- BeGeN2 (P-4m2, #115), carriers: holes: a model fitted to full electron-phonon transport (PBEsol, on bands fitted to HSE06's, with spin-orbit coupling) highest direction-averaged hole power factor (PF), modeled by a fit to full matrix elements 22 μW/(cm K²)